Simulation summary

formula & space group & method & unit-cell volume (hexagonal axes) [Å³] & number of atoms in the cell & volume per atom [Å³] \\
\hline
LiAlSe₂ & No. 160 & PBEsol+D3(BJ) & 261.6 & 12 & 21.80 \\